DFT results

According to DFT (r2SCAN), trigonal Pd6Mg2B (space group No. 164) has a unit cell volume (9 atoms) of 131.2 Å³ and a volume per atom of 14.58 Å³. According to DFT (PBE), MnP-type tungsten phosphide (space group No. 62) has a unit cell volume (Z = 4) of 117.6 Å³. According to DFT (PBEsol), AuScSn2O6 (space group Pmm2) has a unit cell volume of 134.8 Å³ and a number of atoms in the cell of 10. At the CHGNet 0.3.0 (machine-learned potential) level, rhombohedral LaCsNF (space group No. 160) shows a volume of the unit cell (hexagonal axes) of 275.8 Å³ and a number of formula units Z of 3.